Simulation summary

Task: estimate the DFT-r2SCAN result for Ta5Co4P4 (space group I4/m).
Answer: ⟨V_Bader⟩(Ta) 13.7 Å^3, ⟨V_Bader⟩(Co) 10.5 Å^3 and ⟨V_Bader⟩(P) 14.8 Å^3

Q: What does r2SCAN+rVV10 give for Rb2Te3 (space group Immm)?
A: The ⟨V_Bader⟩(Rb) is 29.6 Å^3 and the ⟨V_Bader⟩(Te) is 45.3 Å^3.

Task: estimate the r2SCAN+U result for Pu2ClF6 (space group Immm).
Answer: ⟨V_Bader⟩(Pu) 16.1 Å^3, ⟨V_Bader⟩(Cl) 27.8 Å^3 and ⟨V_Bader⟩(F) 12.9 Å^3

Q: What does DFT-r2SCAN give for BaCu2Zn3 (space group P6/mmm)?
A: The ⟨V_Bader⟩(Ba) is 25.2 Å^3, the ⟨V_Bader⟩(Cu) is 16.4 Å^3 and the ⟨V_Bader⟩(Zn) is 17.7 Å^3.

Q: What does DFT-r2SCAN give for CsPdP2O7 (space group C2)?
A: The ⟨V_Bader⟩(Cs) is 37.8 Å^3, the ⟨V_Bader⟩(Pd) is 14.0 Å^3, the ⟨V_Bader⟩(P) is 2.9 Å^3 and the ⟨V_Bader⟩(O) is 17.1 Å^3.

Task: estimate the r2SCAN+rVV10 result for Cs2Gd2SeS3 (space group P3m1).
Answer: ⟨V_Bader⟩(Cs) 35.8 Å^3, ⟨V_Bader⟩(Gd) 17.2 Å^3, ⟨V_Bader⟩(Se) 36.0 Å^3 and ⟨V_Bader⟩(S) 32.7 Å^3

Q: What does DFT-r2SCAN give for IrPSe (space group P2_1/c)?
A: The ⟨V_Bader⟩(Ir) is 17.5 Å^3, the ⟨V_Bader⟩(P) is 14.6 Å^3 and the ⟨V_Bader⟩(Se) is 19.3 Å^3.

Q: What does r2SCAN+rVV10 give for Rb2PbGe2S6 (space group C2/c)?
A: The ⟨V_Bader⟩(Rb) is 28.4 Å^3, the ⟨V_Bader⟩(Pb) is 25.5 Å^3, the ⟨V_Bader⟩(Ge) is 12.6 Å^3 and the ⟨V_Bader⟩(S) is 33.0 Å^3.

Q: What does DFT-r2SCAN give for Eu3NbO6 (space group P2_1/c)?
A: The ⟨V_Bader⟩(Eu) is 16.7 Å^3, the ⟨V_Bader⟩(Nb) is 9.0 Å^3 and the ⟨V_Bader⟩(O) is 14.0 Å^3.

Q: What does DFT-r2SCAN give for Sc2MgZr4 (space group Cmmm)?
A: The ⟨V_Bader⟩(Sc) is 20.8 Å^3, the ⟨V_Bader⟩(Mg) is 10.3 Å^3 and the ⟨V_Bader⟩(Zr) is 28.8 Å^3.

Task: estimate the DFT-r2SCAN result for CuTaO3 (space group Pnma).
Answer: ⟨V_Bader⟩(Cu) 11.8 Å^3, ⟨V_Bader⟩(Ta) 9.1 Å^3 and ⟨V_Bader⟩(O) 11.7 Å^3

Task: estimate the DFT-r2SCAN result for WCoPt2 (space group I4/mmm).
Answer: ⟨V_Bader⟩(W) 13.3 Å^3, ⟨V_Bader⟩(Co) 10.4 Å^3 and ⟨V_Bader⟩(Pt) 16.6 Å^3

Task: estimate the DFT-r2SCAN result for GdMnGe (space group Pnma).
Answer: ⟨V_Bader⟩(Gd) 18.9 Å^3, ⟨V_Bader⟩(Mn) 16.5 Å^3 and ⟨V_Bader⟩(Ge) 26.0 Å^3

Q: What does r2SCAN+rVV10 give for Pd2SnO6 (space group C2/m)?
A: The ⟨V_Bader⟩(Pd) is 11.3 Å^3, the ⟨V_Bader⟩(Sn) is 10.4 Å^3 and the ⟨V_Bader⟩(O) is 12.2 Å^3.

Q: What does DFT-r2SCAN give for SmPtAl (space group Pnma)?
A: The ⟨V_Bader⟩(Sm) is 18.3 Å^3, the ⟨V_Bader⟩(Pt) is 32.8 Å^3 and the ⟨V_Bader⟩(Al) is 9.9 Å^3.

Q: What does r2SCAN+rVV10 give for Ag2BiGeSe4 (space group Pmn2_1)?
A: The ⟨V_Bader⟩(Ag) is 22.1 Å^3, the ⟨V_Bader⟩(Bi) is 29.2 Å^3, the ⟨V_Bader⟩(Ge) is 16.1 Å^3 and the ⟨V_Bader⟩(Se) is 28.5 Å^3.